Calculated properties

We ran the study of adsorption in HSE06+D4 (starting from r2SCAN+rVV10's structures) on the (010) surface of ZnAlSbTe (Pmn21) (slab: large) and found that its HSE06+D4 adsorption energy of hydrogen is 1.47 eV.
We ran the study of adsorption in HSE06+D4 (starting from r2SCAN's structures) on a (001)-oriented surface of triclinic Cu47PdGe6 (P1, #1) (remark: on one of two sides that nearly tie) and found that its HSE06+D4 adsorption energy of hydrogen is 0.25 eV and its HSE06+D4 adsorption energy difference ΔE_H* − ΔE_CO* is 1.01 eV.